1. Mn13Ge2 in C2/m: r2SCAN meta-GGA volume of the unit cell 441.6 Å³, number of formula units Z 2, volume per atom 14.72 Å³
2. HfNbO4 in Cmmm: DFT (PBE) volume of the unit cell 149.8 Å³, number of formula units Z 2
3. RuNi8 in I4/mmm: r2SCAN meta-GGA volume of the unit cell 197.8 Å³, number of atoms in the cell 18
4. TaW in I41/amd: DFT (PBE) volume of the unit cell 272.8 Å³, number of formula units Z 8
5. Ta2W2Ti in I4mm: HSE12s volume of the unit cell (Z = 2) 168.1 Å³
6. InAl2Sb3 in P3m1: DFT (PBE) volume of the unit cell 191.6 Å³, number of formula units Z 1
7. Y2C in R-3m: HISS volume of the unit cell (hexagonal axes) 207.5 Å³, number of atoms in the cell 9, volume per atom 23.05 Å³
8. 1T-RhTe2 in P-3m1: r²SCAN+D4 volume of the unit cell (Z = 1) 72.15 Å³, volume per atom 24.05 Å³
9. Ge5Si in I-4m2: DFT (PBE) volume of the unit cell (Z = 2) 279.6 Å³
10. MgSiO3 in C2/m: DFT (PBEsol) volume of the unit cell (Z = 4) 200.5 Å³, volume per atom 10.03 Å³
11. RuFeTe2Se2 in P2/m: revPBE (remark: doubtful) volume of the unit cell 122.7 Å³, number of atoms in the cell 6, volume per atom 20.45 Å³
12. SnNb2O6 in C2/c: DFT (PBEsol) volume of the unit cell 463.0 Å³, number of formula units Z 4
13. Ti4IrNiAl6 in Imm2: MACE-MPA-0 (machine-learned potential) volume of the unit cell (24 atoms) 361.5 Å³
14. hexagonal Mg2Ni: r2SCAN meta-GGA volume of the unit cell (18 atoms) 301.0 Å³, volume per atom 16.72 Å³
15. MgSc2O4 in Fd-3m: r2SCAN meta-GGA volume of the unit cell (56 atoms) 668.6 Å³
16. Fe5CoRhPd3 in P4mm: PET-OMat-S (machine-learned potential) volume of the unit cell 132.5 Å³, number of atoms in the cell 10
17. ZnNi7Ge12O32 in Cm: r²SCAN+U volume of the unit cell 1065 Å³, number of atoms in the cell 104, volume per atom 10.24 Å³
18. ZrTaCSn in P-3m1: DFT (PBEsol) volume of the unit cell 131.2 Å³, number of formula units Z 2
19. Zr5Cu2In in I4/mmm: r2SCAN meta-GGA volume of the unit cell 315.8 Å³, number of formula units Z 2, volume per atom 19.74 Å³
20. TaTi3Zn2Si2 in Fmm2: DFT (PBEsol) volume of the unit cell (Z = 4) 466.9 Å³
21. V2Al in Cmcm: HISS volume of the unit cell (Z = 4) 162.4 Å³
22. AgAlSiO4 in R3c: r2SCAN meta-GGA volume of the unit cell (hexagonal axes, 126 atoms) 2286 Å³
23. Mg2Cd4Ge3 in Immm: r²SCAN+rVV10 volume of the unit cell 399.2 Å³, number of atoms in the cell 18, volume per atom 22.18 Å³
24. Y2Pt3PdAl2 in P3m1: r2SCAN meta-GGA volume of the unit cell 149.2 Å³, number of formula units Z 1